When Ba₂BiUSe₆ in P2₁/c, No. 14 is calculated with r2SCAN+rVV10, the mean atoms-in-molecules (AIM) basin volume for Ba is 27.9 Å3, the mean atoms-in-molecules (AIM) basin volume for Bi is 22.9 Å3, the mean atoms-in-molecules (AIM) basin volume for U is 19.6 Å3 and the mean atoms-in-molecules (AIM) basin volume for Se is 35.6 Å3.
When Ba₂Pt in P-3m1, No. 164 is calculated with r2SCAN+rVV10, the mean atoms-in-molecules (AIM) basin volume for Ba is 45.5 Å3 and the mean atoms-in-molecules (AIM) basin volume for Pt is 42.9 Å3.
We ran DFT (r2SCAN) on CaYSn2 in Pmc21 and found that its mean atoms-in-molecules (AIM) basin volume for Ca is 15.3 Å3, its mean atoms-in-molecules (AIM) basin volume for Y is 19.6 Å3 and its mean atoms-in-molecules (AIM) basin volume for Sn is 39.8 Å3.
We ran r2SCAN+rVV10 on C₈H₁₆Br₂S₂Se in C2/c, No. 15 and found that its mean atoms-in-molecules (AIM) basin volume for C is 8.9 Å3, its mean atoms-in-molecules (AIM) basin volume for H is 6.3 Å3, its mean atoms-in-molecules (AIM) basin volume for Se is 25.3 Å3, its mean atoms-in-molecules (AIM) basin volume for S is 22.5 Å3 and its mean atoms-in-molecules (AIM) basin volume for Br is 35.5 Å3.
When LiScIn₂I₆ in R3, No. 146 is calculated with r2SCAN+rVV10, the mean atoms-in-molecules (AIM) basin volume for Li is 4.2 Å3, the mean atoms-in-molecules (AIM) basin volume for Sc is 11.4 Å3, the mean atoms-in-molecules (AIM) basin volume for In is 33.5 Å3 and the mean atoms-in-molecules (AIM) basin volume for I is 47.6 Å3.
We ran DFT (r2SCAN) on CaRu₂AsP in I4mm, No. 107 and found that its mean atoms-in-molecules (AIM) basin volume for Ca is 13.2 Å3, its mean atoms-in-molecules (AIM) basin volume for Ru is 17.8 Å3, its mean atoms-in-molecules (AIM) basin volume for As is 19.6 Å3 and its mean atoms-in-molecules (AIM) basin volume for P is 17.3 Å3.
We ran r2SCAN+rVV10 on C10H18BaN2O18 in C2/m and found that its mean atoms-in-molecules (AIM) basin volume for Ba is 24.6 Å3, its mean atoms-in-molecules (AIM) basin volume for C is 5.3 Å3, its mean atoms-in-molecules (AIM) basin volume for O is 15.9 Å3, its mean atoms-in-molecules (AIM) basin volume for N is 12.5 Å3 and its mean atoms-in-molecules (AIM) basin volume for H is 2.7 Å3.
We ran DFT (r2SCAN) on HfPtGe in Pnma, No. 62 and found that its mean atoms-in-molecules (AIM) basin volume for Hf is 13.6 Å3, its mean atoms-in-molecules (AIM) basin volume for Pt is 20.6 Å3 and its mean atoms-in-molecules (AIM) basin volume for Ge is 16.1 Å3.